Simulation summary

compound; symmetry; case; theory; result
Cu3Nb(PO4)4; Pm; -; DFT-r2SCAN; "μ0M 0.083 T; spin polarization of the density of states at the Fermi level -100 %"
Sr2Ni(BO3)2; C2/m; -; r2SCAN+U; "Pugh ratio (K/G) 2.16; compressional wave velocity 6.26 km s⁻¹; vt 3.35 km s⁻¹; Debye sound velocity vD 3.74 km s⁻¹; Debye temp. 497 K; minimum lattice thermal conductivity 1.4 W/(m K)"
La3BiNSe; P21/m; -; r2SCAN+rVV10; "occupation n_6p per Bi atom 3.7; mean energy of the filled bismuth 6p states measured from the Fermi level -2.12 eV; occupation n_2p per N atom 3.8; mean energy of the filled nitrogen 2p states measured from the Fermi level -2.82 eV; occupation n_4p per Se atom 4.5; mean energy of the filled selenium 4p states measured from the Fermi level -4.34 eV"
LaNi; Cmcm; (001) biaxial strain, ε = -1%; DFT-r2SCAN; "distance from lanthanum to the furthest atom in its first coordination sphere 3.192 Å; ε⊥ (normal to the (001) plane) 1.284 %"
Ba5Al; C2/m; -; DFT-r2SCAN; "G-modulus 7.0 GPa; E-modulus 17.1 GPa; Poisson's ratio σ 0.22; crystallographic density Dx 3.53 g/cc; modulus of hydrostatic compression 10.0 GPa; universal anisotropy factor AU 0.63"
Pt2In3; P-3m1; -; the Boltzmann equation for a metal (r2SCAN, scaled by Ziman's formula, with PBEsol's spin-orbit correction); electrical resistivity due to phonon scattering at 77 K in the Ziman approximation, using r2SCAN with any correction for spin-orbit interaction 2.03 micro-ohm cm
BaCuPuO5; C2/c; -; r2SCAN+U; total magnetic moment per atom 0.0 Bohr magnetons per atom
Cs2CdI2Cl2; I4/mmm; -; r2SCAN+rVV10; effective mass of electrons 0.46 m_e